[DFT-r2SCAN] Co3PdNi2 intermetallic [P3m1, No. 156]: unit cell volume (Z = 1) = 69.02 Å³
[rev-vdW-DF2] Y8C3N [R-3m, No. 166]: unit cell volume (hexagonal axes) = 792.0 Å³, number of atoms in the cell = 36
[DFT-r2SCAN] strontium magnesium silicide (SrMgSi) [P-6m2, No. 187]: cell volume V = 83.92 Å³, number of atoms in the cell = 3, volume per atom = 27.97 Å³
[PET-OMat-S (machine-learned potential)] Li3SbTe4 [Pmm2, No. 25]: cell volume (8 atoms) = 264.2 Å³, volume per atom = 33.03 Å³